LiMnI4 (P2/m, No. 10) by r2SCAN+rVV10 → magnetic moment 4.00 μB per formula unit